DFT results

formula; space group; method; remark; result
Cs2CO3; P2_1/c; r²SCAN; -; "C11 40.0 GPa; C12 14.8 GPa; C13 16.3 GPa; C22 43.5 GPa; C23 21.3 GPa; C33 23.9 GPa"
Sr2NiTeO6; P-1; HSE06 (on a learned potential's structures, which DFT didn't relax again where its forces were small, with any size correction from that potential's own relaxations, and in HSE06's lattice); here with no correction for the supercell's size; O vacancy migration barrier along the lowest-energy path (HSE06) 1.68 eV